{"formula": "Ba6Nb5S17", "sg": "P1", "case": "sulfur 2p core state, reference: 2H-TaS2, in space group 194", "xc": "r2SCAN meta-GGA", "BE relative to the VBM [eV]": 161.22, "XPS chemical shift [eV]": 0.41, "initial-state component of the XPS chemical shift [eV]": 0.22}